Calculated properties

MnAlAsO6 (P312); r2SCAN+U; cell volume V 81.27 Å³; number of formula units Z 1; volume per atom 9.030 Å³
CsIn5Bi2 (P3m1); r²SCAN; cell volume V 294.7 Å³; number of formula units Z 1
BaOsO3 (Pm-3m); r²SCAN; cell volume V 64.67 Å³; number of atoms in the cell 5
SrAu2As2 (P4/nmm); SevenNet-l3i5 (machine-learned potential); cell volume V 229.0 Å³; number of formula units Z 2; volume per atom 22.90 Å³
BaFeO2F (Pma2); r²SCAN; cell volume V 265.4 Å³; number of atoms in the cell 20
MgZrPd (P-62m); r²SCAN; cell volume V (9 atoms) 170.8 Å³
ordered Sn0.5Ge0.25Si0.25 (P-4m2); GGA-PBEsol; cell volume V (4 atoms) 111.2 Å³; volume per atom 27.81 Å³
B4As3P (P-43m); HSE06; cell volume V (8 atoms) 104.4 Å³; volume per atom 13.05 Å³
wurtzite beryllium selenide; GGA-PBE; cell volume V (4 atoms) 69.63 Å³
zinc blende boron phosphide; PET-OMat-S (machine-learned potential); cell volume V (8 atoms) 93.88 Å³
Zr3CoNi2Al3 (P-62m); PET-OMat-S (machine-learned potential); cell volume V 143.5 Å³; number of atoms in the cell 9
LaRuGe (P4/nmm); GGA-PBEsol; cell volume V (Z = 2) 128.4 Å³
Zr2WSi2 (P4/mbm); vdW-DF; cell volume V (Z = 2) 177.2 Å³
FrAl(NH2)4 (P4/n); r2SCAN+rVV10; cell volume V 295.1 Å³; number of formula units Z 2
MgTi5In2 (Amm2); r²SCAN; cell volume V 303.4 Å³; number of atoms in the cell 16; volume per atom 18.96 Å³
Sr2FeSiO6 (Fm-3m); r2SCAN+U; cell volume V 442.0 Å³; number of formula units Z 4
L21 TaRu2Ga; GGA-PBEsol; cell volume V 230.1 Å³; number of formula units Z 4
Sc3CoGa3Ge2 (P-62m); LDA; cell volume V (Z = 1) 142.7 Å³
Ba2Cu6As5 (I4/mmm); r²SCAN; cell volume V 510.1 Å³; number of formula units Z 2; volume per atom 19.62 Å³
Pd4Ga3Al (R3); r²SCAN; cell volume V (hexagonal axes) 351.4 Å³; number of formula units Z 3
CsZnScS3 (Cmcm); r2SCAN+rVV10; cell volume V (24 atoms) 589.9 Å³
MgHfP2 (R-3m); PET-OMat-S (machine-learned potential); cell volume V (hexagonal axes, 12 atoms) 226.4 Å³
Cu2Mo2O7 (P-1); PBE0-1/3; cell volume V (22 atoms) 287.9 Å³
Rb4Pd2As3P (Pm); MACE-MPA-0 (machine-learned potential); cell volume V 313.4 Å³; number of atoms in the cell 10
Ti2CoNi2Si4 (P3m1); r²SCAN; cell volume V (9 atoms) 123.6 Å³; volume per atom 13.73 Å³
TaTiSiC3 (P3m1); GGA-PBEsol; cell volume V (6 atoms) 73.95 Å³
PbSi2C2Sn (Imm2); PET-OMAD-S (machine-learned potential); cell volume V 204.7 Å³; number of atoms in the cell 12; volume per atom 17.06 Å³
Li2HfWO6 (R3); GGA-PBEsol; cell volume V (hexagonal axes) 318.0 Å³; number of atoms in the cell 30
LiSrBi (Pnma); r²SCAN; cell volume V (12 atoms) 348.5 Å³; volume per atom 29.04 Å³
UO2Cl2 (Pnma); r2SCAN+rVV10; cell volume V 414.2 Å³; number of formula units Z 4; volume per atom 20.71 Å³
HfZr4Se5Te5 (P3m1); rev-vdW-DF2; cell volume V 412.6 Å³; number of formula units Z 1
potassium ferrite (Fdd2); r²SCAN; cell volume V (Z = 24) 1507 Å³; volume per atom 15.70 Å³